Calculated properties

Within r²SCAN+rVV10, RbNpS2 (R-3m, rhombohedral) is found to have a barycentre of the filled part of the S 3p band referenced to the valence band edge E_v of -3.30 eV.

Within r²SCAN+rVV10, La2CuScTe5 (Cmc2_1, orthorhombic) is found to have a barycentre of the filled part of the Sc 3d band referenced to the valence band edge E_v of -2.52 eV, a 5s orbital population per Te atom (occupied states) of 1.7, a barycentre of the filled part of the Te 5s band referenced to the valence band edge E_v of -11.19 eV, a 5p orbital population per Te atom (occupied states) of 4.5 and a barycentre of the filled part of the Te 5p band referenced to the valence band edge E_v of -2.82 eV.

AgAlTeSe (I2_12_12_1, orthorhombic) was studied in r²SCAN+rVV10, where its barycentre of the filled part of the Te 5p band referenced to the valence band edge E_v equals -2.37 eV, its 4p orbital population per Se atom (occupied states) equals 4.7 and its barycentre of the filled part of the Se 4p band referenced to the valence band edge E_v equals -2.97 eV.

CuPuSnS3 (P2_1/m, monoclinic) was studied in r2SCAN, where its barycentre of the filled part of the Sn 5s band referenced to the valence band edge E_v equals -5.91 eV, its 5p orbital population per Sn atom (occupied states) equals 1.6, its 3p orbital population per S atom (occupied states) equals 4.6 and its barycentre of the filled part of the S 3p band referenced to the valence band edge E_v equals -3.54 eV.

RbGeBr3 (Pna2_1, orthorhombic) was studied in r²SCAN+rVV10, where its barycentre of the filled part of the Br 4p band referenced to the valence band edge E_v equals -2.80 eV.

Within r²SCAN+rVV10, Rb5SiAs3 (Pnma, orthorhombic) is found to have a barycentre of the filled part of the As 4p band referenced to the valence band edge E_v of -1.42 eV.

Within r²SCAN+U, Li2AgPuCl6 (R3) is found to have a barycentre of the filled part of the Cl 3p band referenced to the valence band edge E_v of -2.86 eV.

Te2S3Cl (P-1) was studied in r²SCAN+rVV10, where its barycentre of the filled part of the Cl 3p band referenced to the valence band edge E_v equals -2.62 eV.

Within r²SCAN+rVV10, MgIn2Te4 (I-42m, tetragonal) is found to have a barycentre of the filled part of the Te 5p band referenced to the valence band edge E_v of -1.94 eV.

Within r²SCAN+U+rVV10, Cs2InVI6 (C2/m) is found to have a barycentre of the filled part of the V 3d band referenced to the valence band edge E_v of -2.21 eV, a 5p orbital population per I atom (occupied states) of 5.4 and a barycentre of the filled part of the I 5p band referenced to the valence band edge E_v of -2.25 eV.

Within r²SCAN+rVV10, Rb3Bi5Cu2S10 (Pnnm) is found to have a barycentre of the filled part of the Cu 3d band referenced to the valence band edge E_v of -1.50 eV, a 3p orbital population per S atom (occupied states) of 4.8 and a barycentre of the filled part of the S 3p band referenced to the valence band edge E_v of -2.97 eV.

Cs4CaGe3Br12 (Im-3m) was studied in r²SCAN+rVV10, where its barycentre of the filled part of the Br 4p band referenced to the valence band edge E_v equals -2.64 eV.